DFT results

La3RhSn (Amm2) by r²SCAN -> states at the Fermi level 0.53 per eV per atom
BaUTiO6 (P21/c), (001) surface, ending in O over O and U by r²SCAN -> theoretical gap at face 2.16 eV
tetragonal K7O2Cl3 (I4/mmm, No. 139) by r2SCAN+rVV10 -> electron density of states mass 0.49 m_e, effective density of conduction states at 300 K 8.7e+18 per cm³, distance to the next conduction band 0.79 eV, hole mass 1.8 m_e, hole density of states mass 5.4 m_e, effective density of valence states at 300 K 3.1e+20 per cm³
BaSe2S (Cc) by HSE -> theoretical least direct gap 2.92 eV, theoretical band gap with spin-orbit coupling 2.55 eV
hexagonal Mn3Pt (P63/mmc, No. 194) by r²SCAN -> mean spins with what they induce (Mn) 3.95 μB
tetragonal MnRh2Pt (P4/mmm, No. 123) by r²SCAN -> unscreened plasma energy of free electrons 4.90 eV, lowest plasmon 22.15 eV, plasmonic quality −ε1/ε2 at 633 nm 0.61, sunlight absorbed by an opaque piece 26 %, daylight through a 10 nm film 17 %, mean interband ε2 from 800 to 2500 nm 78
tetragonal CaGeP2 (I-42d, No. 122) by GGA-PBEsol -> lowest optical phonon at the zone centre (negative if imaginary) 65.99 cm⁻¹, mean electronic relative permittivity 11.01, long-wavelength refractive index (mean over directions) 3.318
Sr7YbIr2O12 (R32) by HSE -> theoretical gap of one spin 3.87 eV
tetragonal ZnIn2SnP4 (I-42m, No. 121), V_In^{×} center, In-rich by r²SCAN (remark: ends as P on In's site beside a vacancy of P) -> unrelaxed formation energy 4.62 eV, change of net moment 0.9 μB
tetragonal BaAu4Bi4 (P42/nmc, No. 137) by r2SCAN+rVV10 -> interband ε2 (3 eV) 15, interband ε2 (5 eV) 5.1
monoclinic RbTlCuAuI4 (C2, No. 5), +0.5% uniaxial strain along [100] by TASK -> theoretical smallest direct gap 3.262 eV
Pt2Bi3Te (P21) by r2SCAN+rVV10 -> states at Fermi level with spin-orbit coupling 0.43 per eV per atom
tetragonal NiPt3 (I4/mmm, No. 139) by r²SCAN (remark: In frozen waves, with the same functional and other k-points, the mode nearest to the one at 110 cm⁻¹ lies at 100, so that frequency is doubtful) -> highest mode slope 2.2 cm-1/GPa, highest mode Gruneisen parameter 2.70, bulk modulus 247 GPa
orthorhombic TiTaWMo (Pmmm, No. 47) by rSCAN -> theoretical band gap 0.00 eV
orthorhombic Sr2SnS4 (Ama2, No. 40) by r2SCAN+rVV10 shifted to the HSE06 gap -> refractive index at 589 nm (along a) 2.33, refractive index at 589 nm (along b) 2.30, refractive index at 589 nm (along c) 2.38
rhombohedral SrPbCl6 (R-3, No. 148) by PET-MAD-S 1.6 (machine-learned potential) -> lowest optical phonon at the zone centre (negative if imaginary) 33.97 cm⁻¹
monoclinic Li4MnTiO6 (C2, No. 5) by r2SCAN+U -> field gradient Vzz (Mn) -0.24 ×10²¹ V/m², field gradient's asymmetry (Mn) 0.90, quadrupole coupling size (Mn) 1.95 MHz, highest NQR line (Mn) 0.524 MHz, field gradient Vzz (Ti) 1.43 ×10²¹ V/m², field gradient's asymmetry (Ti) 0.04
Mg8Ni4B (Fd-3m) by r²SCAN -> elastic constant (C11) 135 GPa, elastic constant (C12) 43.1 GPa, elastic constant (C44) 35.8 GPa
bilayer with ZrS2 on top of MoxW1−xSe2 (x = 0.25) by r2SCAN+rVV10 with HSE06 band edges (remark: this method failed a lab check: barrier for holes) -> hole barrier from the lower sheet into the upper 1.58 eV
hexagonal MoS2(0001) on top of Ba2BiSbO6(0001) by r2SCAN+rVV10 with HSE06 band edges -> valence offset (film less substrate) -0.60 eV, conduction offset (film less substrate) -1.85 eV
Be2Si2As3P (C2), C on P's site by r2SCAN with HSE06 band edges -> transition level above valence band (0/-1) 0.05 eV, transition level below conduction band (0/-1) 1.56 eV
Ca2Ir3O9 (Im-3) by HSE -> sizes of the largest moments within atomic spheres (Ir) 0.69 μB, sizes of the largest moments within atomic spheres (O) 0.32 μB
CsSrFe2Br8 (P-1) by r2SCAN+U+rVV10 -> theoretical least direct gap 0.67 eV
Y5SeS4 (I4/m) by isotropic Eliashberg theory in r2SCAN -> superconducting temperature by isotropic Eliashberg theory 4.3 K
orthorhombic zirconium pentatelluride (ZrTe5) (Cmcm, No. 63), p-type conduction by HSE06 + SOC -> highest power factor over relaxation time (with a coefficient of at least 100 microvolt per K, 300 K) 9.9 ×10¹⁰ W/(m K² s)
trigonal Mo3Ta2NbC6 (P-3m1, No. 164) by GGA-PBEsol -> lowest optical phonon at the zone centre (negative if imaginary) 79.12 cm⁻¹
Ti7Sn4 (R-3m) by r²SCAN -> shear modulus 46.4 GPa, Young's modulus 121 GPa, Poisson ratio 0.31, density 6.37 g/cm³, hydrostatic bulk modulus 103 GPa, universal anisotropy index 1.6
PtBiTe (Pmn21), +2.4% uniaxial strain along [001] by PET-OMAD-S (machine-learned potential) -> lowest optical phonon at the zone centre (negative if imaginary) 45.62 cm⁻¹
rhombohedral LaPd4CuIn2 (R-3m, No. 166) by r²SCAN -> colour CIELAB (L*) 79, colour CIELAB (a*) 2, colour CIELAB (b*) 7, colour CIELAB (C*) 8
triclinic Se2S (P1, No. 1) by r²SCAN (remark: signs depend on the cell's orientation) -> second-harmonic coefficient (d23) 1.28 pm/V, second-harmonic coefficient (d13) -0.99 pm/V, second-harmonic coefficient (d31) 0.71 pm/V, second-harmonic coefficient (d12) -0.35 pm/V
tetragonal ordered Ge0.25Si0.75C (I-42m, No. 121) by a fit to the RPA's screening (on r2SCAN's bands) -> inverse range of the screening 1.44 Å⁻¹
tetragonal Au2ZnGeS4 (I-42m, No. 121) by r²SCAN (remark: without LO-TO splitting) -> highest zone-center phonon frequency 355 cm⁻¹